DFT results

* KH2Cl3 (Imm2): r²SCAN+rVV10 conventional cell volume 266.0 Å³, number of formula units Z 2
* tetragonal GaAgTe2 (I4/mcm, no. 140): GGA-PBEsol conventional cell volume 396.0 Å³, number of formula units Z 4, volume per atom 24.75 Å³
* orthorhombic Ni6Pd5Mn (Pmm2, no. 25): MACE-MPA-0 (machine-learned potential) conventional cell volume 157.9 Å³, number of atoms in the cell 12
* orthorhombic Zn4Mn3Ta (Cmmm, no. 65): GGA-PBEsol conventional cell volume (16 atoms) 215.3 Å³
* hexagonal TlZnBa (P6_3/mmc, no. 194): r²SCAN conventional cell volume (6 atoms) 193.1 Å³
* Bi2SeO6 (Ccce): GGA-PBEsol conventional cell volume 496.7 Å³, number of formula units Z 4, volume per atom 13.80 Å³
* CaInSn4 (C2/m): r²SCAN (remark: doubtful: it relaxed to a cell whose proportions differ from the given one's by over 8%) conventional cell volume (Z = 2) 335.8 Å³
* CaNi2P4 (Fddd): r²SCAN conventional cell volume (56 atoms) 903.3 Å³
* tetragonal La2CaGeO (P4/mmm, no. 123): GGA-PBEsol conventional cell volume (5 atoms) 113.3 Å³
* Al2NP (Cm): GGA-PBEsol conventional cell volume 353.6 Å³, number of atoms in the cell 24
* TaReS3Se (P3m1): SCAN+rVV10 conventional cell volume (Z = 1) 116.2 Å³, volume per atom 19.37 Å³
* SrRh3Si2 (Imma): r²SCAN conventional cell volume 395.0 Å³, number of formula units Z 4, volume per atom 16.46 Å³
* YZr2Co3 (P4/mmm): GGA-PBEsol conventional cell volume 97.97 Å³, number of formula units Z 1, volume per atom 16.33 Å³
* hexagonal AlCu42Ni8Pa14 (P-6, no. 174): r²SCAN conventional cell volume (65 atoms) 967.9 Å³
* cubic Ir2Zr4N (Fd-3m, no. 227): r²SCAN conventional cell volume 1916 Å³, number of atoms in the cell 112
* orthorhombic AuCa (Cmcm, no. 63): r²SCAN conventional cell volume (Z = 4) 201.7 Å³
* tetragonal Al2InVBa2S8 (P-42m, no. 111): r²SCAN conventional cell volume 379.8 Å³, number of formula units Z 1
* hexagonal NaRb2P (P6_3/mmc, no. 194): BLYP conventional cell volume 298.4 Å³, number of atoms in the cell 8, volume per atom 37.30 Å³
* rutile-type CaCl2: PET-OMAD-S (machine-learned potential) conventional cell volume (Z = 2) 166.3 Å³
* orthorhombic CuHf4N2 (Cmcm, no. 63): r²SCAN conventional cell volume 409.6 Å³, number of atoms in the cell 28
* MoCu2Al (P2/m): r²SCAN conventional cell volume (Z = 1) 54.27 Å³
* tetragonal Hf2Ge (I4/mcm, no. 140): GGA-PBEsol conventional cell volume (Z = 4) 226.5 Å³
* rhombohedral RhKSe2 (R-3m, no. 166): PET-OMat-S (machine-learned potential) conventional cell volume (hexagonal axes) 280.7 Å³, number of formula units Z 3
* monoclinic Ag3IrC6N6 (Cm, no. 8): r²SCAN conventional cell volume 674.2 Å³, number of formula units Z 2